| Compound | Space group | Case | Functional | Result |
|---|---|---|---|---|
| HgNi | Pm-3m | on the lattice of AuNi | r2SCAN | mean nearest-neighbour (NN) spacing 2.623 Å; ⟨d⟩ from the Hg site to its 8 NNs 2.623 Å |
| Sc2GaAl2N5 | #166 | on the lattice of Sc2InAl2N5 | r2SCAN | mean nearest-neighbour (NN) spacing 2.164 Å; ⟨d⟩ from the Ga site to its 6 NNs 2.183 Å |
| SrCuSF | #129 | (100)-oriented surface, 5.8 Å film | HSE06 | mean nearest-neighbour (NN) spacing 2.312 Å; extent of the slab's atomic coordinates along the surface normal 4.325 Å; smallest interatomic separation 2.219 Å |
| TiV2C2 | #71 | (010)-oriented surface, 6.0 Å film | r2SCAN | mean nearest-neighbour (NN) spacing 1.998 Å; extent of the slab's atomic coordinates along the surface normal 4.234 Å; smallest interatomic separation 1.922 Å |
| VW8 | #139 | (100)-oriented surface, 9.4 Å film | r2SCAN | mean nearest-neighbour (NN) spacing 2.610 Å; extent of the slab's atomic coordinates along the surface normal 7.586 Å; smallest interatomic separation 2.523 Å |
| IrNi3Co6Al2 | #156 | on the lattice of IrNi3Ag6Al2 | PBEsol | mean nearest-neighbour (NN) spacing 2.497 Å; average first-shell bond length around the Co site 2.827 Å |
| α-Al4SiC4 | - | +2.25% uniaxial strain along [11-20], other dimensions held | r2SCAN | mean nearest-neighbour (NN) spacing 1.942 Å; shortest Al nearest-neighbour distance 1.914 Å |
| Zr2MnCu | #71 | +3% biaxial strain in the (001) plane, other dimensions held | r2SCAN | mean nearest-neighbour (NN) spacing 2.808 Å; shortest Cu nearest-neighbour distance 2.821 Å; distance from copper to the furthest atom in its first coordination sphere 3.320 Å |
| Nb6WPd | I4/mmm | (100) surface, 6.9 Å film | r2SCAN | mean nearest-neighbour (NN) spacing 2.742 Å; extent of the slab's atomic coordinates along the surface normal 4.696 Å; smallest interatomic separation 2.691 Å |
| chalcopyrite AgAlS2 | - | +2% biaxial strain in the (100) plane, other dimensions held | HSE06 | mean nearest-neighbour (NN) spacing 2.365 Å; shortest S nearest-neighbour distance 2.279 Å; distance from sulfur to the furthest atom in its first coordination sphere 2.620 Å |
| Y2O2BrI | #99 | +6.75% shear strain between [110] and [001] | HSE06+D3 | mean nearest-neighbour (NN) spacing 2.551 Å; shortest O nearest-neighbour distance 2.220 Å; distance from oxygen to the furthest atom in its first coordination sphere 2.224 Å |
| MgGa2Se4 | I-42m | on the lattice of MgAl2Se4 | r2SCAN | mean nearest-neighbour (NN) spacing 2.448 Å; ⟨d⟩ from the Ga site to its 4 NNs 2.429 Å |
| zinc-blende GaN | #216 | +2.25% uniaxial strain along [111], other dimensions held | r2SCAN | mean nearest-neighbour (NN) spacing 1.962 Å; shortest Ga nearest-neighbour distance 1.962 Å; distance from gallium to the furthest atom in its first coordination sphere 1.980 Å |
| HfCuF6 | #166 | on the lattice of HfAgF6 | r2SCAN | mean nearest-neighbour (NN) spacing 1.973 Å; ⟨d⟩ from the Cu site to its 6 NNs 1.974 Å |
| ScAlN2 | - | thin (001)-oriented layer, about 8 Å thick ({100} on the underlying cubic axes), with In for the outermost Sc | PBEsol | mean nearest-neighbour (NN) spacing 2.041 Å; thickness t measured between outermost atomic centres 6.395 Å; first-neighbor distance from a substitutional site to the film's host atoms 2.169 Å |
| NbCo4Al5 | #123 | (110)-oriented surface, 4.0 Å film | r2SCAN | mean nearest-neighbour (NN) spacing 2.447 Å; extent of the slab's atomic coordinates along the surface normal 2.069 Å; smallest interatomic separation 2.407 Å |